HfZrN2 (P-6m2, No. 187), under biaxial strain of -3% in the (0001) plane; GGA-PBE (remark: doubtful); mean Fermi velocity ⟨vF⟩ 4.986 10⁵ m/s
L12 Ni3Ge (Pm-3m), +0.8% uniaxial strain along [111]; GGA-PBEsol; mean Fermi velocity ⟨vF⟩ 1.626 10⁵ m/s; Drude ħω_p (rms average over x, y and z) 1.749 eV; unscreened plasma energy in the basal plane 1.756 eV; unscreened plasma frequency along c 1.734 eV; orientationally averaged ρλ figure of merit 26.07 10⁻¹⁶ Ω m²; ab-plane ρ × λ 25.79 10⁻¹⁶ Ω m²
AgAl (P-3m1); r2SCAN meta-GGA; mean Fermi velocity ⟨vF⟩ 8.532 10⁵ m/s
B2 IrAl (Pm-3m), at 2 GPa; r2SCAN meta-GGA; mean Fermi velocity ⟨vF⟩ 4.273 10⁵ m/s; Drude ħω_p (rms average over x, y and z) 4.343 eV; orientationally averaged ρλ figure of merit 24.31 10⁻¹⁶ Ω m²
NaCl-type lanthanum antimonide, under biaxial strain of -1% in the (001) plane; DFT-LDA; mean Fermi velocity ⟨vF⟩ 5.924 10⁵ m/s; strain energy per atom 3.598 meV atom⁻¹; average in-plane stress (tensile positive) -1.793 GPa
L11 PtCu (R-3m, No. 166), under uniaxial strain of +3% in the [0001] direction; GGA-PBEsol; mean Fermi velocity ⟨vF⟩ 7.824 10⁵ m/s; Drude ħω_p (rms average over x, y and z) 7.178 eV; unscreened plasma energy in the basal plane 7.905 eV; unscreened plasma frequency along c 5.441 eV; orientationally averaged ρλ figure of merit 7.961 10⁻¹⁶ Ω m²; ab-plane ρ × λ 6.774 10⁻¹⁶ Ω m²
ZnCu (P63/mmc); GGA-PBEsol (remark: doubtful); mean Fermi velocity ⟨vF⟩ 9.786 10⁵ m/s
RuCu2Al (F-43m); DFT-LDA; mean Fermi velocity ⟨vF⟩ 5.192 10⁵ m/s
B2 CdAg; PBE+D3(BJ) (remark: doubtful); mean Fermi velocity ⟨vF⟩ 14.58 10⁵ m/s
HfTiN2 (P-6m2, No. 187), same cell size and shape as HfZrN2; GGA-PBEsol (remark: doubtful); mean Fermi velocity ⟨vF⟩ 3.686 10⁵ m/s
β-AlPt; revPBE (remark: doubtful); mean Fermi velocity ⟨vF⟩ 10.06 10⁵ m/s
L12 Ag3Mg; BLYP; mean Fermi velocity ⟨vF⟩ 13.02 10⁵ m/s